DFT results

Calculations on magnesium substituting for praseodymium (Mg<sub>Pr</sub>) in PrLiO<sub>2</sub> in No. 14 with hybrid DFT (HSE06) (remark: 4f levels left out) yield a (+1/-1) CTL above the VBM of 0.73 eV and a (+1/-1) CTL below the CBM of 4.23 eV.

With DFT (r2SCAN), we obtain for PtRhLaGe<sub>2</sub> in No. 129 an absorption cross section per particle volume (C<sub>abs</sub>/V) for a small sphere immersed in water, 400 to 700 nm of 18 μm²/μm³ and an absorption cross section per particle volume (C<sub>abs</sub>/V) for a small sphere immersed in water, 700 to 1350 nm of 6.0 μm²/μm³.

With DFT (r2SCAN), we obtain for RhNi<sub>2</sub>Sr<sub>2</sub> in No. 71 an elastic tensor component C<sub>11</sub> of 153 GPa, an elastic tensor component C<sub>12</sub> of 64.1 GPa, an elastic tensor component C<sub>13</sub> of 29.9 GPa, an elastic tensor component C<sub>22</sub> of 84.6 GPa, an elastic tensor component C<sub>23</sub> of 33.9 GPa and an elastic tensor component C<sub>33</sub> of 99.7 GPa.

With DFT (r2SCAN), we obtain for AuNaICl in No. 160 an average volume per atom of 34.1 Å^3/atom.

Calculations on InRuY<sub>3</sub> in No. 69 with DFT (r2SCAN) yield an unscreened intraband plasma energy of 2.54 eV, a minimum unscreened plasma energy over polarizations of 2.41 eV, a first (lowest) plasmon energy of 12.33 eV, a quasi-static Q<sub>LSPR</sub> (−ε<sub>1</sub>/ε<sub>2</sub>) at 633 nm of 0.05, a total solar absorptance of an opaque surface of 43 % and a light transmittance τ<sub>v</sub> of a 10 nm layer of 26 %.

Calculations on PdLi<sub>2</sub>O<sub>3</sub> in No. 12 with DFT (r2SCAN) yield an average net Bader charge per Li atom of 0.90 e, an average net Bader charge per Pd atom of 1.45 e and an average net Bader charge per O atom of -1.09 e.

Calculations on WNa<sub>2</sub>Cl<sub>6</sub> in No. 14 with r2SCAN+U+rVV10 yield an average volume per atom of 23.5 Å^3/atom.

Calculations on the fluorine self-interstitial (F<sub>i</sub>) in KLiYF<sub>5</sub> (KLYF) in No. 14 with hybrid DFT (HSE06) yield a (+1/0) CTL above the VBM of 0.51 eV, a (+1/0) CTL below the CBM of 9.05 eV, a (0/-1) CTL above the VBM of 2.20 eV and a (0/-1) CTL below the CBM of 7.36 eV.

Calculations on SnInS<sub>2</sub> (11-20) in No. 166 with r2SCAN+rVV10 yield a WF of 4.49 eV.

With MVS, we obtain for Kr (krypton) in No. 229 a median optical excitation energy of 14.36 eV.

With r2SCAN+rVV10, we obtain for ZnF<sub>2</sub>(100) on TeO<sub>3</sub>(10-11) a W<sub>sep</sub> of 1.94 J/m^2, a closest atomic contact across the interface of 1.84 angstrom and an interface dipole (ID) of -1.61 eV.

Calculations on TaMgSr<sub>2</sub>O<sub>6</sub> in No. 225 with hybrid DFT (HSE06) yield a size of the largest magnetic moment inside any oxygen atomic sphere of 0.18 μB.